Computed values

compound; symmetry; functional; result
Pa2NiSi3 (protactinium nickel silicide); Pmm2, orthorhombic; r²SCAN; "unit cell volume 108.5 Å³; number of formula units Z 1; volume per atom 18.08 Å³"
Na3LiBe4Sb4; I4mm; PET-OMAD-S (machine-learned potential); unit cell volume (24 atoms) 491.2 Å³